First-principles data

With r²SCAN, we obtain for Mg₃Ni₂Ga₃ (space group Cmcm, no. 63) a nearest neighbours (Ni–Ga) of 2.34 Å, a nearest neighbours (Mg–Ni) of 2.75 Å and a nearest neighbours (Mg–Ga) of 2.81 Å.
With r²SCAN+rVV10, we obtain for Rb₃ZnCl₆ (space group Cmc2₁, no. 36) a nearest neighbours (Zn–Cl) of 2.26 Å, a nearest neighbours (Cl–Cl) of 2.80 Å and a nearest neighbours (Rb–Cl) of 3.11 Å.
With r²SCAN+rVV10, we obtain for YRhBi2 (space group P4/nmm) a nearest neighbours (Rh–Bi) of 2.75 Å, a nearest neighbours (Y–Rh) of 3.13 Å and a nearest neighbours (Bi–Bi) of 3.21 Å.
With r²SCAN, we obtain for Ba₆Sr₇ (space group R-3m, no. 166) a nearest neighbours (Sr–Sr) of 4.07 Å, a nearest neighbours (Ba–Ba) of 4.08 Å and a nearest neighbours (Ba–Sr) of 4.50 Å.
Calculations on CoPd₂S₂ (space group Ibam, no. 72) with r²SCAN yield a nearest neighbours (Co–S) of 2.20 Å and a nearest neighbours (Pd–S) of 2.36 Å.
With r²SCAN+U, we obtain for Rb₄CuCd₃F₁₂ (space group I4/mmm, no. 139) a nearest neighbours (Cu–F) of 1.94 Å, a nearest neighbours (Cd–F) of 2.15 Å and a nearest neighbours (Rb–F) of 3.06 Å.
With r²SCAN, we obtain for Mg₂Sn₃O₈ (space group C2/m, no. 12) a nearest neighbours (Mg–O) of 1.98 Å and a nearest neighbours (Sn–O) of 2.02 Å.
Calculations on CrPd₁₂Au₃ (space group P4/mmm, no. 123) with r²SCAN yield a nearest neighbours (Cr–Pd) of 2.72 Å, a nearest neighbours (Pd–Pd) of 2.72 Å and a nearest neighbours (Pd–Au) of 2.79 Å.
With r²SCAN, we obtain for Ti₁₃Sn₃ (space group Pm, no. 6) a nearest neighbours (Ti–Ti) of 2.74 Å and a nearest neighbours (Ti–Sn) of 2.84 Å.
With r²SCAN+rVV10, we obtain for In₂TeS₂ (space group I4₁md, no. 109) a nearest neighbours (In–S) of 2.47 Å and a nearest neighbours (In–Te) of 2.73 Å.
Calculations on Rb₂Tl₂PtO₆ (space group C2/m, no. 12) with r²SCAN yield a nearest neighbours (Pt–O) of 2.02 Å, a nearest neighbours (Tl–O) of 2.31 Å and a nearest neighbours (Rb–O) of 2.82 Å.
With r²SCAN+U, we obtain for Rb₃CoO₃ (space group P6₃/m, no. 176) a nearest neighbours (Co–O) of 1.77 Å and a nearest neighbours (Rb–O) of 2.82 Å.
With r²SCAN, we obtain for La₈Ag (space group I4/mmm, no. 139) a nearest neighbours (La–Ag) of 3.38 Å and a nearest neighbours (La–La) of 3.53 Å.
With r²SCAN, we obtain for Ce₃NiPt₂Pb₂Sn (space group Amm2, no. 38) a nearest neighbours (Ni–Sn) of 2.67 Å, a nearest neighbours (Ni–Pb) of 2.82 Å, a nearest neighbours (Pt–Sn) of 2.90 Å and a nearest neighbours (Ce–Pt) of 3.04 Å.
With r²SCAN+U, we obtain for Cs₂TlNpCl₆ (space group Pmmn, no. 59) a nearest neighbours (Np–Cl) of 2.72 Å, a nearest neighbours (Tl–Cl) of 3.11 Å and a nearest neighbours (Cs–Cl) of 3.53 Å.
Calculations on C₁₇H₁₅N₃O₃ (space group Cc, no. 9) with r²SCAN+rVV10 yield a nearest neighbours (C–H) of 1.08 Å, a nearest neighbours (O–N) of 1.22 Å, a nearest neighbours (C–O) of 1.23 Å, a nearest neighbours (C–N) of 1.29 Å, a nearest neighbours (N–N) of 1.36 Å and a nearest neighbours (C–C) of 1.38 Å.
Calculations on Cs₂NaCdAs₂ (space group Ibam, no. 72) with r²SCAN+rVV10 yield a nearest neighbours (Cd–As) of 2.75 Å, a nearest neighbours (Na–As) of 2.98 Å and a nearest neighbours (Cs–As) of 3.64 Å.
Calculations on LiTl2AsS4 (space group Fddd) with r²SCAN+rVV10 yield a nearest neighbours (As–S) of 2.17 Å, a nearest neighbours (Li–S) of 2.40 Å and a nearest neighbours (Tl–S) of 3.21 Å.
Calculations on TlTmSe₂ (space group R-3m, no. 166) with r²SCAN+rVV10 yield a nearest neighbours (Tm–Se) of 2.82 Å and a nearest neighbours (Tl–Se) of 3.28 Å.
Calculations on ScPt₇Si₂ (space group I4/mmm, no. 139) with r²SCAN yield a nearest neighbours (Pt–Si) of 2.43 Å and a nearest neighbours (Sc–Pt) of 2.81 Å.
With r²SCAN, we obtain for BiCuNpO₆ (space group P-31c, no. 163) a nearest neighbours (Cu–O) of 2.01 Å, a nearest neighbours (Np–O) of 2.06 Å and a nearest neighbours (Bi–O) of 2.35 Å.
Calculations on ordered Cs₁.₅Rb₀.₅TlF₃ (space group C2/m, no. 12) with r²SCAN yield a nearest neighbours (Tl–F) of 2.80 Å, a nearest neighbours (Rb–F) of 2.83 Å and a nearest neighbours (Cs–F) of 2.95 Å.
With r²SCAN+rVV10, we obtain for Hg₃SbI₃ (space group Pm, no. 6) a nearest neighbours (Hg–Sb) of 2.67 Å and a nearest neighbours (Hg–I) of 2.75 Å.
Calculations on LiSrCeS₃ (space group Pnma, no. 62) with r²SCAN yield a nearest neighbours (Li–S) of 2.35 Å, a nearest neighbours (Ce–S) of 2.88 Å and a nearest neighbours (Sr–S) of 3.02 Å.